Ca2AuP (P21/m), temperature: 600, bands: hse06, carriers: electrons, doping: 19 | AMSET without the carriers' screening of phonons (r2SCAN's bands fitted to HSE06's, with spin-orbit coupling) | electron mobility at 600 K (AMSET): 63 cm2/V·s | μe (AMSET, 600 K, second-best axis): 22 cm2/V·s | POP share of the total electron scattering rate at 600 K (pure crystal): 96 % | polar optical phonon scattering rate of electrons in the pure crystal at 600 K: 79.9 per ps | AMSET carrier mobility at an n-type doping level of 10¹⁹ cm⁻³ and T = 600 K: 54 cm2/V·s | AMSET n-type conductivity at 600 K for n = 10¹⁹ cm⁻³: 87 S/cm
Ba3CeSe7 (Imm2) | AMSET without the carriers' screening of phonons (r2SCAN's bands fitted to HSE06's, with spin-orbit coupling) | electron mobility at 600 K (AMSET): 0.0 cm2/V·s | n-type PF_max at 600 K calculated with AMSET: 0.4 μW/(cm K²) | thermoelectric power from AMSET for 10¹⁹ electrons/cm³ at 600 K: -557 μV/K | maximum n-type thermoelectric figure of merit at 600 K for an assumed κL: 0.02 | μe (AMSET, 600 K, second-best axis): 0.0 cm2/V·s | polar optical phonon scattering rate of electrons in the pure crystal at 600 K: 1115.2 per ps